Computed values

Compound, Space group, Theory, Result
Mn3Ti5O16, Cm, r2SCAN+U, unit cell volume 522.2 Å³; number of formula units Z 2
Bi2Te3, C2/m, MACE-MPA-0+D3(BJ) (machine-learned potential), unit cell volume 345.1 Å³; number of formula units Z 2
Mn4NCl5, P31m, r2SCAN+U, unit cell volume (Z = 1) 231.4 Å³
Ca2Pt2Sn, Immm, r2SCAN, unit cell volume (Z = 2) 225.9 Å³
NaIrSn4, I4/mcm, r2SCAN, unit cell volume (Z = 4) 591.4 Å³
Sr2ZrTiO6, P4/mmm, PBEsol, unit cell volume 129.0 Å³; number of atoms in the cell 10
TiPdAl, P-62m, r2SCAN, unit cell volume 140.3 Å³; number of formula units Z 3; volume per atom 15.59 Å³
CsGe3VO9, P-6c2, PBE+U, unit cell volume (Z = 2) 443.5 Å³
Y5Ge3, P63/mcm, r2SCAN, unit cell volume 402.7 Å³; number of atoms in the cell 16; volume per atom 25.17 Å³
La2FeTe4, P21/m, r2SCAN+rVV10, unit cell volume (42 atoms) 1225 Å³
CdIn2S4, Fd-3m, BEEF-vdW, unit cell volume 1355 Å³; number of atoms in the cell 56; volume per atom 24.20 Å³
Ca2Mn2C2N, C2/m, r2SCAN, unit cell volume 189.4 Å³; number of formula units Z 2
Y2CI2, P-3m1, rev-vdW-DF2, unit cell volume 133.4 Å³; number of atoms in the cell 5
CdBeSeTe, Pmm2, r2SCAN, unit cell volume (4 atoms) 101.7 Å³; volume per atom 25.43 Å³
Sr4Ca2SSe3Te2, C2/m, PBEsol, unit cell volume (Z = 2) 720.5 Å³
In3Ga2P2Sb3, C2, MACE-MPA-0 (machine-learned potential), unit cell volume 585.7 Å³; number of formula units Z 2
Nb4SnAuC2, C2/m, PET-OMat-S (machine-learned potential), unit cell volume (Z = 4) 502.7 Å³
MnGa2O4, Imma, r2SCAN, unit cell volume (Z = 4) 297.9 Å³; volume per atom 10.64 Å³
Li4TaNb3O12, R3, PBEsol, unit cell volume (hexagonal axes) 629.7 Å³; number of formula units Z 3
Cu6GaSi, Pmm2, PBEsol, unit cell volume (8 atoms) 94.34 Å³; volume per atom 11.79 Å³
Mg2Zn3S3Se2, Cm, r2SCAN, unit cell volume 440.1 Å³; number of formula units Z 2
RbCuMnS2, I-4m2, r2SCAN, unit cell volume (Z = 2) 214.4 Å³
VReP2, P-3m1, SOGGA, unit cell volume (Z = 1) 52.51 Å³
Bi3In4S10, P-1, r2SCAN, unit cell volume (Z = 4) 1598 Å³; volume per atom 23.50 Å³